Simulation summary

Within DFT (r2SCAN), CuSnP in P-6m2 is found to have an electric field gradient (EFG) Vzz at phosphorus nuclei of 3.30 ×10²¹ V/m² and a phosphorus electric field gradient (EFG) asymmetry parameter of 0.00.